DFT results

* Ca5Sb3 (P63/mcm), (10-10) slab, outermost layer CaSb, subsurface Ca: r2SCAN+rVV10 electron work function 2.78 eV
* NaH3NBr (P21): DFT-HSE06 theoretical smallest valence-to-conduction band gap at the same k-point 5.350 eV
* BeSnP2 (I-42d): DFT-r2SCAN bulk modulus divided by modulus of rigidity 1.43, longitudinal elastic wave velocity (v_l) 6.20 km/s, transverse sound velocity 3.73 km/s, average sound velocity 4.13 km/s, θ_Debye 454 K, glass limit of κ_lat 1.0 W/(m K)
* FeCo2InN (P4/mmm): DFT-r2SCAN mean density of states in a window of roughly ±0.2 eV centred on E_F 0.306 states/eV per atom, near-E_F spin polarization -46.74 %, maximum atom-resolved spin moment 2.279 Bohr magnetons
* Rb3KVCl6 (R-3c): r2SCAN+U+rVV10 largest spin magnetic moment in an atom-centered sphere 2.52 Bohr magnetons, mean spin splitting ⟨ΔE_s⟩ of the filled bands (topmost 1 eV) 0.000 eV, average spin splitting within 1 eV above the conduction band minimum 0.010 eV, energy difference E_non-AM − E_AM between the most stable non-altermagnetic and altermagnetic orders 0.1 meV per magnetic atom
* MgCoIrAl (F-43m): DFT-r2SCAN logarithmic volume derivative of the magnetic moment 2.00, bulk modulus 149 GPa
* Mg3CdZn4O8 (C2): AM05 (remark: doubtful: it includes the strain energy of another functional's geometry) formation energy -1.81 eV per atom
* CrV2O5 (Cc): r2SCAN+U V–O nearest-neighbor distance 1.73 Å, Cr–O nearest-neighbor distance 1.93 Å
* LiPd4Be3 (Im-3m): DFT-r2SCAN mass per unit volume 8.44 g/cm^3, cohesive energy per atom 4.25 eV per atom, total density of states (TDOS) at E_F 0.146 per eV per atom
* Ti3Mn2RuSi3 (Amm2), (0 1 1) slab, outermost layer Mn, subsurface Si: DFT-r2SCAN electron work function 4.22 eV
* BaMg2P2(0001) [P-3m1] on a SiGe(110) [F-43m] substrate, lattice match 2: r2SCAN+rVV10 interface separation energy 1.04 J/m2, shortest interatomic distance across the interface 2.34 Å, interfacial dipole -1.80 eV
* ordered Sn0.25Ge0.125Si0.625 (Imm2): DFT-HSE06 formation energy 0.14 eV per atom